First-principles data

Crystal & Space group & Theory & Frequency of the strongest IR mode [cm^-1] & Integrated IR intensity (strongest peak) [km/mol] & Total intensity of the IR-active modes [km/mol] & Maximum polar-mode LO frequency ωLO [cm^-1] \\
\hline
KLiTe & No. 129 & r²SCAN+rVV10 and r²SCAN & 259 & 330 & 535 & 348 \\
Rb2O2 & Immm & r2SCAN & 206 & 218 & 606 & 302 \\
SSe3W2 & No. 187 & r²SCAN+rVV10 and r²SCAN & 250 & 30.9 & 52.1 & 423 \\
Rb2FeI4 & P21 & r²SCAN+U+rVV10 and HSE06 & 208 & 83.0 & 403 & 220 \\
C4CsF9O3S & No. 4 & r²SCAN+rVV10 and r²SCAN & 1248 & 657 & 4369 & 1338 \\
InScTe3 & No. 36 & r²SCAN+rVV10 and r²SCAN & 175 & 538 & 1510 & 241 \\
AlB2O6Sc & No. 148 & r2SCAN & 1240 & 4899 & 9930 & 1415 \\
Ca2MgMoO6 & No. 14 & r2SCAN & 339 & 1171 & 11183 & 774 \\